Computed values

[r2SCAN+U] Fe2(HPO3)3 (P63/m): electron density-of-states effective mass = 26 m_0, NC (300 K) = 3.4e+21 cm^-3, energy separation to the next conduction band of the same spin = 0.00 eV, mh* = 13 m_0, m*_DOS,h = 16 m_0, valence band effective density of states Nv at 300 K = 1.7e+21 cm^-3
[r2SCAN+rVV10] Sm2O2Te(103)/aluminum antimonide (110) stack: ideal work of separation (W_sep) = 0.908 J/m2, shortest interfacial contact distance = 1.82 Å, interface dipole = -1.63 eV
[DFT-r2SCAN] Sr2CuP2O8 (C2/m): B0 = 74 GPa
[r2SCAN+rVV10] Mo2RuTe4 (P-1): DOS(EF) (with SOC) = 0.02 per eV per atom
[r2SCAN+rVV10] potassium tantalate (110)/bismuth oxyselenide (103) stack: ideal work of separation (W_sep) = 1.13 J/m2, shortest interfacial contact distance = 1.92 Å, interface dipole = -0.640 eV
[derived from HSE06, and from the study of self-trapping (r2SCAN, with the carrier's self-interaction removed), with any spin-orbit correction] Nb2Sn2O7 (C2/m): calculated Eg (incl. any SOC shift) − small electron polaron level depth = 1.55 eV
[DFT-r2SCAN] Al3ZnCu4 (Pmma): formation energy = -0.19 eV per atom
[PET-MAD-S 1.6 (machine-learned potential)] Hg6SSe4Te (P3m1): B0 = 46 GPa
[r2SCAN + spin-orbit coupling] Co4MgAs2 (P42/mnm): local orbital moment on Co for spin quantisation along the c axis = 0.067 Bohr magnetons, orbital contribution to the Co magnetic moment with spins oriented along the a axis = 0.056 Bohr magnetons
[WC] ZrAuCd2 (P4/mmm), on the lattice of ZrAuIn2: calculated E_gap = 0.00 eV
[r2SCAN+rVV10] gold(111)/TaN-terminated ditantalum nitride (−12−11) (ε-Fe2N structure): separation work = 3.07 J/m2, contact angle = 0 deg, interfacial separation = 2.23 Å
[r2SCAN+U] Fe3LaCa2O8 (Pmc21): elastic constant C44 = 58.9 GPa, elastic constant C55 = 72.0 GPa, elastic constant C66 = 74.6 GPa
[DFT-r2SCAN] PtRu4Zr5 (P4/mmm), 99Ru Mössbauer effect: site-averaged isomer shift δIS (rel. to Ru metal) = -0.04 mm/s
[r2SCAN+U] ZrCoSbO6 (P42nm): electron density-of-states effective mass = 18 m_0, NC (300 K) = 1.9e+21 cm^-3, energy separation to the next conduction band of the same spin = 0.00 eV, mh* = 1.9 m_0, m*_DOS,h = 1.8 m_0, valence band effective density of states Nv at 300 K = 6.3e+19 cm^-3
[r2SCAN+rVV10] R-3m KYS2(0001) on P21/c BaO2H2(001): ideal work of separation (W_sep) = 0.973 J/m2, shortest interfacial contact distance = 2.39 Å
[r2SCAN+U] FeCa4O5 (C2/m): splitting between the top valence band and the next same-spin band = 0.00 eV
[DFT-r2SCAN] BiZnF6 (P-31c): ωp = 1.80 eV, root mean square (RMS) electron velocity on the Fermi surface = 2.24 ×10⁵ m/s, product of resistivity and mean free path = 35.5 ×10⁻¹⁶ Ω m², lowest Drude plasma frequency = 1.65 eV, ħω_p (max) = 2.08 eV, product of resistivity and electron mean free path along the most favourable axis = 26.6 ×10⁻¹⁶ Ω m²
[HSE06 + spin-orbit coupling] SnCdAg2Te4 (I-42m): σ/τ (undoped, 300 K) = 0.00045 ×10¹⁸ per Ω m s, σ/τ (undoped, 600 K) = 0.053 ×10¹⁸ per Ω m s, σ/τ (undoped, 900 K) = 0.34 ×10¹⁸ per Ω m s
[DFT-r2SCAN] Rh4NbMg3 (Pmmm): reflectance at 450 nm = 55 %, reflectance at 550 nm = 56 %, reflectance at 633 nm = 57 %, reflectance at 650 nm = 57 %
[r2SCAN + spin-orbit coupling] K2SCl4 (I4/mmm): spin-orbit-induced spin splitting in the valence band = 0.00 meV, spin-splitting parameter α of the valence band = 0.00 eV Å, CB spin splitting = 0.00 meV, spin-splitting strength α in the conduction band = 0.00 eV Å
[HSE06 + spin-orbit coupling] CaLa2Te4 (I-42d), holes: highest power factor normalised by the relaxation time at 300 K with a Seebeck coefficient of magnitude no less than 100 microvolts per K = 4.8 ×10¹⁰ W/(m K² s)
[r2SCAN with HSE06 band edges] Al2GeSe (I-42d), Si at the Al position (remark: further charges may be stable): unpaired-spin count for q = +1 = 0.00, unpaired-spin count for q = 0 = 1
[optB88-vdW] Zn2MgO3(11-20) (P-3m1), slab thickness = 6.0 Å: surface electron affinity (EA) = 4.24 eV
[r2SCAN+rVV10] magnesium fluoride (101)/MgB9N(0001) stack: ideal work of separation (W_sep) = 0.806 J/m2, shortest interfacial contact distance = 1.94 Å, interface dipole = 0.0291 eV